Simulation summary

r2SCAN predicts that CaCoGa intermetallic [P4/nmm] has a magnetic moment per atom of 0.00 μB/atom. HSE06+SOC predicts that electrons in InZnAsSe [R3m] has a thermopower S with 1e+18 carriers/cm³ at 900 K of -332 uV/K and a thermopower S with 1e+19 carriers/cm³ at 900 K of -157 uV/K.